First-principles data

formula  symmetry  case  method  result
Ca3Ti2O7  Cmc21  +0.75% biaxial strain in the (001) plane  r²SCAN  d_max from O to its first coordination shell 1.991 Å; εzz (z normal to the (001) plane) -0.721 %
LaLuO3  Pnma  -  r²SCAN  d_max from O to its first coordination shell 2.531 Å
SnSi4O9  C2, monoclinic  at 4.5 GPa  HSE  d_max from O to its first coordination shell 1.833 Å; relative volume change -3.293 %